Compound  Space group  Theory  Mean LO phonon frequency ω_LO [meV]
cubic Na3SbSe4  I-43m  r2SCAN+rVV10 and r2SCAN  19